DFT results

[DD-RSH-CAM] Li2TaNbO6 in R3, No. 146, O vacancy, at (0.05, 0.34, 0.78) on the 9b Wyckoff position (remark: further charges may be stable): full width at half maximum of the emission band at 300 K for hole capture at charge +1 = 0.69 eV
[r²SCAN+rVV10 with HSE06 band edges] Sc2CF2 in P-3m1, interstitial Sc (remark: further charges may be stable): full width at half maximum of the emission band at 300 K for hole capture at charge +2 = 0.41 eV
[r²SCAN with HSE06 band edges] ZnBe3Se4 in P-43m, No. 215, Be vacancy: spectral width of the emission at T = 300 K (e⁻ capture, initial q = -1) = 0.33 eV
[r²SCAN+rVV10 with HSE06 band edges] 2H-MoS2 in P63/mmc, No. 194, Mo-site K (remark: further charges may be stable): spectral width of the emission at T = 300 K (e⁻ capture, initial q = -1) = 0.22 eV
[r²SCAN with HSE06 band edges] T2-MgAl2C2, C vacancy: full width at half maximum of the emission band at 300 K for hole capture at charge +1 = 0.43 eV
[r²SCAN+rVV10 with HSE06 band edges] ICl3 in P21/c, No. 14, Cl vacancy, 4e site (0.29, 0.08, 0.32): full width at half maximum of the emission band at 300 K for hole capture at charge -1 = 0.37 eV
[r²SCAN with HSE06 band edges] BaPd2S4 in P21/m, S vacancy, site 2e at 0.8 0.25 0.51: spectral width of the emission at T = 300 K (e⁻ capture, initial q = +1) = 0.36 eV
[r²SCAN with HSE06 band edges] CaSnO3 in R-3, Sn on Ca's site (remark: further charges may be stable): full width at half maximum of the emission band at 300 K for hole capture at charge 0 = 0.60 eV
[r²SCAN+rVV10 with HSE06 band edges] bismuthinite (Bi2S3), Bi-site vanadium, 4c lattice site at (0.01, 0.25, 0.17) in reduced coordinates: full width at half maximum of the emission band at 300 K for hole capture at charge 0 = 0.41 eV
[r²SCAN with HSE06 band edges] Mg3Nb2O8 in Cmce, No. 64, O-site F, at (x, y, z) = (0.24, 0.12, 0.49), Wyckoff 16g (remark: further charges may be stable): full width at half maximum of the emission band at 300 K for hole capture at charge 0 = 0.76 eV
[r²SCAN with HSE06 band edges] defect-spinel Al2S3, Al-site Mg, 8e site (0, 0.25, 0.2) (remark: further charges may be stable): spectral width of the emission at T = 300 K (e⁻ capture, initial q = 0) = 0.50 eV
[r²SCAN with HSE06 band edges] defect chalcopyrite HgAl2Se4 in I-4, Se vacancy: full width at half maximum of the emission band at 300 K for hole capture at charge -1 = 0.38 eV